We ran DFT (r2SCAN) on orthorhombic InCuSeS (I2$_{1}$2$_{1}$2$_{1}$, #24) and found that its total magnetization is 0.00 μB per formula unit.

We ran r2SCAN+U on Li2VO2F (P63/mmc) and found that its total magnetization is 0.00 μB per formula unit.

When monoclinic Nb$_{2}$FeMnLaCa$_{2}$BaO$_{12}$ (Cc, #9) is calculated with DFT (r2SCAN), the total magnetization is 0.00 μB per formula unit.

We ran r2SCAN+rVV10 on hexagonal Ga$_{3}$Cu$_{2}$Sr (P6/mmm, #191) and found that its total magnetization is 0.00 μB per formula unit.